Calculated properties

crystal  space group  case  theory  result  measured
Pb4SiO4Br4  #14  -  r2SCAN  number of electrons in occupied 6s states per Pb atom 1.9; mean energy of the filled lead 6s states measured from the valence band edge -5.73 eV; number of electrons in occupied 6p states per Pb atom 1.0; mean energy of the filled lead 6p states measured from the valence band edge -2.43 eV; number of electrons in occupied 3p states per Si atom 0.9; mean energy of the filled silicon 3p states measured from the valence band edge -4.10 eV  -
Ag2ScNpO6  #14  -  r2SCAN  average Bader volume of Ag 16.9 Å³; average Bader volume of Sc 8.3 Å³; average Bader volume of Np 12.9 Å³; average Bader volume of O 12.3 Å³  -
alpha-Zr  P63/mmc  -  MS2  isotropic modulus of rigidity 43.1 GPa; isotropic Young's modulus 113 GPa; ν_iso 0.306; elastic stiffness constant C11 158 GPa; elastic stiffness constant C12 60.8 GPa; elastic stiffness constant C13 64.9 GPa  shear modulus 35.8 GPa (polycrystal), Young's modulus 94.5 GPa (hexagonal, 298 K), Poisson's ratio 0.33 (hcp, polycrystal, 97.6% purity, textured), C11 143 GPa (hcp, single crystal), C12 72.8 GPa (hcp, single crystal, 298 K), C13 65.4 GPa (alpha, hcp, single crystal, 292.85 K, adiabatic)
YZn2Ge2  #63  -  r2SCAN  abs. cross section per particle volume (small sphere in water, 400–700 nm) 12 μm²/μm³; abs. cross section per particle volume (small sphere in water, 700–1350 nm) 5.5 μm²/μm³  -
YRhNpO6  #163  -  r2SCAN+U  average net Bader charge per Y atom 2.33 e; average net Bader charge per Rh atom 1.42 e; average net Bader charge per Np atom 2.77 e; average net Bader charge per O atom -1.09 e  -
lanthanum oxysulphate (La2O2(SO4))  #15  electrons in the conduction band  r2SCAN+SOC  thermoelectric power at 300 K and a carrier density of 1e+18 cm⁻³ -572 uV/K; thermoelectric power at 300 K and a carrier density of 1e+19 cm⁻³ -375 uV/K; thermoelectric power at 300 K and a carrier density of 1e+20 cm⁻³ -191 uV/K; thermoelectric power at 300 K and a carrier density of 1e+21 cm⁻³ -92 uV/K  -
Nb3TeAt7  #156  -  r2SCAN+rVV10  calculated band gap Eg 0.45 eV  -
willemite (zinc orthosilicate)  -  -  r2SCAN, quasi-harmonic to first order  αV/3 at 300 K (r2SCAN) 0.5 ppm/K; r2SCAN average linear TEC in the range 300–1000 K 1.9 ppm/K; r2SCAN Grüneisen parameter γ at 300 K 0.09; r2SCAN thermal pressure coefficient at 300 K 0.21 MPa/K  linear thermal expansion coefficient 3.18 10⁻⁶/K (298 to 1273 K), Grüneisen parameter 0.52 (willemite, high-temperature limit, thermal expansion)
Rh2Zn4GeSi  #187  -  r2SCAN  Rh 4d projected DOS at the Fermi level (states/eV per Rh atom) 0.22; Zn 3d projected DOS at the Fermi level (states/eV per Zn atom) 0.007; Ge 4s projected DOS at the Fermi level (states/eV per Ge atom) 0.038; Ge 4p projected DOS at the Fermi level (states/eV per Ge atom) 0.29; Si 3p projected DOS at the Fermi level (states/eV per Si atom) 0.27  -
CoBr2  P-3m1  (10-11) surface, ending in Br over Co  r2SCAN+U+rVV10  Br surface-atom displacement along the outward normal, referenced to the slab center -0.01 Å  -
C28H28N2NiO2S4  P-1  -  r2SCAN+rVV10  me* at 2° from a 5.0 mₑ; electron effective mass at 9° from the b axis 16 mₑ  -
Rb3MnO4  #5  -  r2SCAN+U shifted to the HSE06 gap  photon energy at which the direct absorption coefficient reaches 1 μm⁻¹ 3.81 eV; calculated onset energy in excess of the band gap Eg 0.05 eV; photon energy at which the direct absorption coefficient reaches 10 μm⁻¹ 3.92 eV; α_direct at λ = 589 nm 0.00 per μm; ideal solar cell efficiency for a 0.5 μm thick absorber with direct absorption only 0.2 %  -